Simulation summary

YGa2InN4 (I-4m2, #119) by MACE-MPA-0 (machine-learned potential) => volume of the conventional unit cell 194.3 Å³, number of formula units Z 2
BaSnZnSb2 (Cmc2_1, #36) by DFT-r2SCAN => volume of the conventional unit cell 636.0 Å³, number of formula units Z 4
RbCuZnS2 (I-4m2, #119) by DFT-r2SCAN => volume of the conventional unit cell (Z = 2) 210.0 Å³
zinc selenide by DFT-PBEsol => volume of the conventional unit cell 179.3 Å³, number of atoms in the cell 8
BaCaF2 (R-3m, #166) by PET-MAD-S 1.6 (machine-learned potential) => volume of the conventional unit cell (hexagonal axes, 12 atoms) 319.5 Å³, volume per atom 26.63 Å³
Ta3Ni2Si (Fd-3m, #227) by DFT-PBEsol => volume of the conventional unit cell 1356 Å³, number of atoms in the cell 96
CoIrF6 (R-3, #148) by PET-OMat-S (machine-learned potential) => volume of the conventional unit cell (hexagonal axes, 24 atoms) 320.1 Å³, volume per atom 13.34 Å³
C2HgN2Se2 (P2_1/c, #14) by rVV10 => volume of the conventional unit cell (14 atoms) 301.4 Å³
Si8GeC5Sn2 (P3m1, #156) by GFN1-xTB (tight binding) => volume of the conventional unit cell 235.5 Å³, number of formula units Z 1
nickel diarsenide (Fm-3m, #225) by DFT-PBE => volume of the conventional unit cell (Z = 4) 201.8 Å³
Rb2SbCl6 (Fm-3m, #225) by PET-OMAD-S (machine-learned potential) => volume of the conventional unit cell (36 atoms) 1035 Å³
BaMgAgGa2 (Imm2, #44) by DFT-r2SCAN => volume of the conventional unit cell 241.3 Å³, number of atoms in the cell 10
NbN (P63mc) by DFT (LDA) => volume of the conventional unit cell (4 atoms) 50.02 Å³, volume per atom 12.50 Å³
In7Sn3 (C2/m, #12) by DFT-r2SCAN => volume of the conventional unit cell (20 atoms) 535.1 Å³
Mg2ZnSe2Te (Immm, #71) by DFT-PBEsol => volume of the conventional unit cell (12 atoms) 256.0 Å³, volume per atom 21.33 Å³
Li3CuNi3O8 (R-3m) by DFT-PBE => volume of the conventional unit cell (hexagonal axes) 414.5 Å³, number of formula units Z 3